DFT results

| compound | space group | method | result |
|---|---|---|---|
| permingeatite (Cu3SbSe4) | - | BEEF-vdW | C33 68.1 GPa; C44 26.1 GPa; C66 25.0 GPa |
| BaAg2InSe4 | I-42m | DFT-PBEsol | C33 49.54 GPa; C44 13.73 GPa; isotropic Poisson ratio (VRH) 0.335; longitudinal wave speed cL in a polycrystal 3.380 km s⁻¹; transverse acoustic velocity vT in polycrystalline form 1.685 km s⁻¹; Debye temperature ΘD from the average sound velocity 189.4 K |